Calculated properties

When Ni2Co3O8 (P-1) is calculated with r2SCAN+U (remark: may be too low, without LO-TO splitting), the highest phonon frequency is 710 cm-1.
When Y2CH (R-3m) (gap: HSE06) is calculated with r2SCAN, with independent particles, the thickness for an optical density of 3 at 193 nm is 73 nm, the film's refractive index n at 193 nm is 1.98 and the film's extinction coefficient k at 193 nm is 1.46.